Calculations on Ag4(SO4)Te in P213 with r2SCAN meta-GGA yield a mean linear thermal expansion (1000 K) of 16.7 ppm/K. With r2SCAN meta-GGA, we obtain for the Mössbauer hyperfine parameters of 193Ir in H9 Ir2 Rb3 in P63/mmc, #194 an isomer shift against Ir metal (Ir) of 0.45 mm/s.